Computed values

Q: What does r²SCAN give for Ba5V2SbO10 (space group Cm) (remark: another spin order may be lower)?
A: The total magnetic moment per formula unit is 3.01 Bohr magnetons.

Task: estimate the r²SCAN result for RuPdAl$_2$ (space group P4/mmm).
Answer: total magnetic moment per formula unit 0.00 Bohr magnetons

Q: What does GGA-PBEsol give for Fe$_5$Co$_2$Pd$_3$ (space group P4/mmm) (remark: another spin order may be lower)?
A: The total magnetic moment per formula unit is 18.71 Bohr magnetons.

Q: What does r2SCAN+rVV10 give for RbMnH$_3$ (space group R$\bar{3}$m)?
A: The total magnetic moment per formula unit is 0.00 Bohr magnetons.

Q: What does HSE give for Ba16HgPt7O24 (space group Cmmm)?
A: The total magnetic moment per formula unit is 0.00 Bohr magnetons.

Task: estimate the r2SCAN+U result for KVMo$_2$O$_8$ (space group C2/c).
Answer: total magnetic moment per formula unit 2.00 Bohr magnetons

Q: What does HSE give for NaLiMn$_2$Cl$_6$ (space group R3) (remark: another spin order may be lower)?
A: The total magnetic moment per formula unit is 10.0 Bohr magnetons.

Task: estimate the r2SCAN+rVV10 result for HgZnGeS$_4$ (space group I$\bar{4}$).
Answer: total magnetic moment per formula unit 0.00 Bohr magnetons

Task: estimate the r²SCAN result for spinel MgRh2O4 (space group Fd-3m).
Answer: total magnetic moment per formula unit 0.00 Bohr magnetons

Q: What does r²SCAN give for CrPt$_4$ (space group P$\bar{1}$)?
A: The total magnetic moment per formula unit is 0.00 Bohr magnetons.

Task: estimate the LDA result for Cs$_3$ReH$_6$ (space group Fm$\bar{3}$m) (remark: another spin order may be lower).
Answer: total magnetic moment per formula unit 2.0 Bohr magnetons

Task: estimate the PBE+U result for Mn$_2$BiVO$_6$ (space group Cmcm).
Answer: total magnetic moment per formula unit 0.00 Bohr magnetons

Task: estimate the r²SCAN result for In$_6$B (space group Pm).
Answer: total magnetic moment per formula unit 0.00 Bohr magnetons

Task: estimate the LDA result for monoclinic CrCl$_3$.
Answer: total magnetic moment per formula unit 3.0 Bohr magnetons

Task: estimate the r²SCAN result for RbNaTiO$_3$ (space group C2/c).
Answer: total magnetic moment per formula unit 0.00 Bohr magnetons

Task: estimate the r2SCAN+rVV10 result for Mn$_4$F$_{13}$ (space group P1) (remark: the magnetic order is undecided).
Answer: total magnetic moment per formula unit 1.00 Bohr magnetons

Task: estimate the r2SCAN+rVV10 result for Zr$_3$S$_4$ (space group Cmmm).
Answer: total magnetic moment per formula unit 0.00 Bohr magnetons

Task: estimate the HSE result for CuHgSiPS$_2$ (space group C222$_1$).
Answer: total magnetic moment per formula unit 0.00 Bohr magnetons

Task: estimate the r²SCAN result for MnRuRhGe (space group F$\bar{4}$3m).
Answer: total magnetic moment per formula unit 0.00 Bohr magnetons

Q: What does r2SCAN+U+rVV10 give for FeCl$_2$F (space group Cc)?
A: The total magnetic moment per formula unit is 0.00 Bohr magnetons.

Task: estimate the HSE result for UNi2P2 (space group P4/nmm) (remark: another spin order may be lower).
Answer: total magnetic moment per formula unit 2.54 Bohr magnetons

Q: What does GGA-PBEsol give for ScAlO$_3$ (space group Pbcn)?
A: The total magnetic moment per formula unit is 0.00 Bohr magnetons.

Q: What does r²SCAN give for LaCu$_2$O$_4$ (space group C2/m)?
A: The total magnetic moment per formula unit is 0.00 Bohr magnetons.

Task: estimate the GGA-PBEsol result for GdLa3O (space group P4/mmm).
Answer: total magnetic moment per formula unit 0.00 Bohr magnetons

Task: estimate the r2SCAN+rVV10 result for LaH (space group R$\bar{3}$m).
Answer: total magnetic moment per formula unit 0.65 Bohr magnetons

Q: What does mBEEF give for Cr$_4$VSe$_8$ (space group P$\bar{3}$m1) (remark: another spin order may be lower)?
A: The total magnetic moment per formula unit is 13.10 Bohr magnetons.

Task: estimate the r²SCAN result for LiCa$_2$In (space group Fm$\bar{3}$m).
Answer: total magnetic moment per formula unit 0.00 Bohr magnetons

Task: estimate the r²SCAN result for LiZnBe3AsTe3 (space group P3m1).
Answer: total magnetic moment per formula unit 0.00 Bohr magnetons

Task: estimate the GGA-PBEsol result for Sr$_2$MnMgO$_2$Se$_2$ (space group Cm).
Answer: total magnetic moment per formula unit 0.00 Bohr magnetons

Task: estimate the r2SCAN+U result for MoO(PO4) (space group Cc).
Answer: total magnetic moment per formula unit 0.00 Bohr magnetons

Task: estimate the HSE result for Ce$_3$GaO (space group Pm$\bar{3}$m) (remark: another spin order may be lower).
Answer: total magnetic moment per formula unit 3.20 Bohr magnetons

Task: estimate the r²SCAN result for Y$_2$(CO$_3$)$_2$(SO$_4$) (space group Fdd2).
Answer: total magnetic moment per formula unit 0.00 Bohr magnetons